Simulation summary

At the r²SCAN+rVV10, harmonic level, Be2MgTe2Se [P3m1] shows a ratio of the lowest phonon gap's upper edge to its lower (1 if there is no gap) by r2SCAN of 1.57 and a zero-point energy by r2SCAN of 46.5 meV per atom.